Calculated properties

Crystal  Space group  Method  Result
ScPd4Ga3  R-3m  r²SCAN  volume of the unit cell (hexagonal axes, 24 atoms) 366.2 Å³
TaWS3Te  P3m1, No. 156  r2SCAN+D3(BJ)-ATM  unit cell volume (6 atoms) 123.0 Å³
Y2NiIn  Pmc2_1, No. 26  r²SCAN  volume of the unit cell (8 atoms) 192.5 Å³
BaAuPb  P-6m2, No. 187  r²SCAN  conventional cell volume 95.01 Å³; number of formula units Z 1; volume per atom 31.67 Å³
pyrite-type PdS2  Pa-3  GGA-PBE  unit cell volume 211.0 Å³; number of atoms in the cell 12
CaBi2Te4  R-3m, No. 166  rev-vdW-DF2  volume of the conventional unit cell (hexagonal axes) 722.8 Å³; number of formula units Z 3
Co6CuNi5  Immm, No. 71  EAM (force field)  volume of the conventional unit cell 266.3 Å³; number of formula units Z 2
Ge3SiC  R3m  PET-OMat-S (machine-learned potential)  unit cell volume (hexagonal axes) 548.9 Å³; number of formula units Z 6
La4Te3S5  P2, No. 3  GGA-PBEsol  unit cell volume 303.7 Å³; number of formula units Z 1
rutile TiO2  P42/mnm  GGA-PBEsol  unit cell volume 61.95 Å³; number of atoms in the cell 6
ZrSnTe4  Cmc2_1, No. 36  r²SCAN  cell volume (Z = 4) 808.3 Å³
zinc-blende InAs  F-43m  r2SCAN+rVV10  unit cell volume 225.0 Å³; number of formula units Z 4; volume per atom 28.12 Å³